compound	symmetry	method	result
NbB2 (niobium diboride)	I4_1/amd	r2SCAN	cell volume V (12 atoms) 110.5 Å³
Rb4UO5	I4	r2SCAN	conventional cell volume (Z = 2) 418.2 Å³